Simulation summary

[r²SCAN] InB3Sb2As2 in Cm: conventional cell volume = 306.6 Å³, number of formula units Z = 2, volume per atom = 19.16 Å³
[GGA-PBEsol] KClF2 in R-3m: conventional cell volume (hexagonal axes, Z = 3) = 275.5 Å³
[r²SCAN] Ba2MnAlN3 in C2/c: conventional cell volume (56 atoms) = 1041 Å³
[DFT-LDA] CdMnS2 in R3m (remark: not the ground state): conventional cell volume (hexagonal axes, Z = 3) = 267.2 Å³
[r²SCAN+U] MgMnSi2O6 in C2/c: conventional cell volume = 457.6 Å³, number of formula units Z = 4
[r²SCAN] Rb4KU3O12 in Im-3m: conventional cell volume (Z = 2) = 693.2 Å³, volume per atom = 17.33 Å³
[GGA-PBE] MgAl in Fd-3m: conventional cell volume (32 atoms) = 622.8 Å³
[r²SCAN+rVV10] HfVSe4 in P2/m: conventional cell volume (6 atoms) = 141.2 Å³, volume per atom = 23.53 Å³
[r²SCAN] LuTiTaO6 in P2_1/c: conventional cell volume (36 atoms) = 413.3 Å³
[r²SCAN] TiIrPt2 in P4/mmm: conventional cell volume = 58.92 Å³, number of atoms in the cell = 4
[GGA-PBEsol] LiCu2SbS4 in I-42m: conventional cell volume = 315.4 Å³, number of atoms in the cell = 16, volume per atom = 19.71 Å³
[GGA-PBEsol] CrRhNi2 in I-4m2: conventional cell volume = 92.06 Å³, number of atoms in the cell = 8
[r²SCAN] ZrCoBi in F-43m: conventional cell volume (Z = 4) = 236.5 Å³
[r²SCANh] BaNd2Ti3O10 in P21/m (remark: it relaxed far from the starting structure): conventional cell volume (64 atoms) = 835.8 Å³
[r²SCAN+rVV10] CaY2Te4 in P2/m: conventional cell volume = 239.3 Å³, number of formula units Z = 1
[r²SCAN] trimanganese silicide (Mn3Si) in Fm-3m: conventional cell volume = 179.8 Å³, number of formula units Z = 4
[PET-OMat-S (machine-learned potential)] BeCdGe2As4 in I-4: conventional cell volume (Z = 2) = 371.7 Å³
[r²SCAN+D3(BJ)-ATM] hexagonal lanthanum chloride in P6_3/m: conventional cell volume (8 atoms) = 212.2 Å³
[OFR2] HfPb2 in P2_1/m: conventional cell volume = 146.3 Å³, number of atoms in the cell = 6
[BEEF-vdW] Au2CoSn in F-43m: conventional cell volume = 287.7 Å³, number of formula units Z = 4
[r²SCAN+rVV10] Sc2Zr5S13 in P-1: conventional cell volume = 919.6 Å³, number of formula units Z = 2
[GGA-PBEsol] NiAg4Al5 in P3m1: conventional cell volume = 154.8 Å³, number of formula units Z = 1
[PBE0] BaPb2F6 in P321: conventional cell volume = 154.2 Å³, number of atoms in the cell = 9
[r²SCAN+rVV10] Ba5Au2O8 in I4/mmm: conventional cell volume (30 atoms) = 517.6 Å³, volume per atom = 17.25 Å³